First-principles data

Within r²SCAN, Ba2ScO3Br in P4/nmm, #129 is found to have an occupation n_5p per Ba atom of 6.0, an occupied Ba 5p band center relative to the valence band maximum of -10.77 eV, an occupation n_3d per Sc atom of 1.3, an occupied Sc 3d band center relative to the valence band maximum of -1.76 eV, an occupation n_2p per O atom of 5.2 and an occupied O 2p band center relative to the valence band maximum of -1.29 eV.
diruthenium trisilicide in Pbcn, #60 was studied in r²SCAN, where its occupation n_4d per Ru atom equals 7.5, its occupied Ru 4d band center relative to the valence band maximum equals -3.14 eV, its occupation n_3p per Si atom equals 2.5 and its occupied Si 3p band center relative to the valence band maximum equals -4.32 eV.
Within r²SCAN, Nb5B2As in I4/mcm is found to have an occupation n_4d per Nb atom of 4.2, a centre of gravity of the occupied Nb 4d states with respect to the Fermi energy of -2.66 eV, an occupation n_2p per B atom of 2.5, a centre of gravity of the occupied B 2p states with respect to the Fermi energy of -3.48 eV, an occupation n_4s per As atom of 1.4 and a centre of gravity of the occupied As 4s states with respect to the Fermi energy of -12.73 eV.
Sr2Ni3IrSn4 in P-4m2, #115 was studied in r²SCAN, where its occupation n_5p per Sn atom equals 3.1 and its centre of gravity of the occupied Sn 5p states with respect to the Fermi energy equals -2.96 eV.
Rb2Zn3O4 in C2/c, #15 was studied in r²SCAN, where its occupation n_4p per Rb atom equals 5.9, its occupied Rb 4p band center relative to the valence band maximum equals -10.44 eV, its occupation n_3d per Zn atom equals 9.9, its occupied Zn 3d band center relative to the valence band maximum equals -4.84 eV, its occupation n_2p per O atom equals 5.4 and its occupied O 2p band center relative to the valence band maximum equals -2.27 eV.
Within r2SCAN+rVV10, dilithium naphthalenedicarboxylate in P2_1/c, #14 is found to have an occupation n_1s per H atom of 0.7, an occupied H 1s band center relative to the valence band maximum of -5.78 eV, an occupation n_2p per C atom of 2.7, an occupied C 2p band center relative to the valence band maximum of -4.91 eV, an occupation n_2p per O atom of 4.8 and an occupied O 2p band center relative to the valence band maximum of -3.36 eV.
Sc2Fe5C4 in Fmmm was studied in r²SCAN, where its occupation n_3d per Sc atom equals 1.9, its centre of gravity of the occupied Sc 3d states with respect to the Fermi energy equals -2.69 eV, its occupation n_3d per Fe atom equals 6.6, its centre of gravity of the occupied Fe 3d states with respect to the Fermi energy equals -2.95 eV, its occupation n_2p per C atom equals 3.4 and its centre of gravity of the occupied C 2p states with respect to the Fermi energy equals -5.34 eV.
Sr2Mg2Ag15 in R-3m was studied in r²SCAN, where its occupation n_4d per Ag atom equals 9.9 and its centre of gravity of the occupied Ag 4d states with respect to the Fermi energy equals -4.91 eV.
Within r2SCAN+rVV10, Ca5Sb2P in Pnma, #62 is found to have an occupation n_5s per Sb atom of 1.8, an occupied Sb 5s band center relative to the valence band maximum of -9.12 eV, an occupation n_5p per Sb atom of 5.0, an occupied Sb 5p band center relative to the valence band maximum of -2.22 eV, an occupation n_3p per P atom of 5.0 and an occupied P 3p band center relative to the valence band maximum of -2.56 eV.
Ca2ScPaS6 in P2_1/c, #14 was studied in r²SCAN, where its occupation n_3d per Sc atom equals 1.6, its occupation n_6d per Pa atom equals 2.8, its occupation n_5f per Pa atom equals 1.7, its occupied Pa 5f band center relative to the valence band maximum equals -1.00 eV, its occupation n_3p per S atom equals 4.8 and its occupied S 3p band center relative to the valence band maximum equals -1.53 eV.
Within r²SCAN, In5Se in P4/mmm is found to have an occupation n_5s per In atom of 1.4, a centre of gravity of the occupied In 5s states with respect to the Fermi energy of -4.29 eV, an occupation n_5p per In atom of 1.6, a centre of gravity of the occupied In 5p states with respect to the Fermi energy of -3.69 eV, an occupation n_4p per Se atom of 4.4 and a centre of gravity of the occupied Se 4p states with respect to the Fermi energy of -3.08 eV.
Ti2Fe2Co2InAl in P-4m2 was studied in r²SCAN, where its occupation n_3d per Ti atom equals 3.0, its centre of gravity of the occupied Ti 3d states with respect to the Fermi energy equals -1.87 eV, its occupation n_3d per Fe atom equals 6.9, its centre of gravity of the occupied Fe 3d states with respect to the Fermi energy equals -1.97 eV, its occupation n_3d per Co atom equals 7.9 and its centre of gravity of the occupied Co 3d states with respect to the Fermi energy equals -2.02 eV.